* CoMoO₆Sr₂ (P2₁/c): r2SCAN+U energy above the ground-state hull 0.0 meV per atom, density 5.71 g/cc
* LiMnVF6 (P321): r2SCAN+U energy above the ground-state hull 0.0 meV per atom, density 3.70 g/cc [lab value: density 3.705 g/cm³ (trigonal, LiMnGaF6 type, X-ray density)]
* BrCl₆HRu (C2): r2SCAN+rVV10 energy above the ground-state hull 43 meV per atom, atomization energy per atom 2.61 eV atom⁻¹, density 2.86 g/cc
* C₁₂H₂₀N₁₂Na₂NiO₁₈ (P1̄): r2SCAN+rVV10 energy above the ground-state hull 21 meV per atom, atomization energy per atom 4.80 eV atom⁻¹, density 2.07 g/cc
* CsNiSe₃Th (P1̄): r2SCAN+rVV10 energy above the ground-state hull 48 meV per atom, atomization energy per atom 4.81 eV atom⁻¹, density 5.85 g/cc, formation energy with SOC -1.452 eV atom⁻¹
* V3O5F (P2/m): r2SCAN+U energy above the ground-state hull 0.0 meV per atom, density 4.54 g/cc
* Hg₂K₂O₆Te (C2/m): r2SCAN meta-GGA energy above the ground-state hull 37 meV per atom, atomization energy per atom 3.10 eV atom⁻¹, density 6.44 g/cc, formation energy with SOC -1.090 eV atom⁻¹
* C8H11N5O4 (P-1): r2SCAN+rVV10 energy above the ground-state hull 133 meV per atom, atomization energy per atom 4.81 eV atom⁻¹, density 1.63 g/cc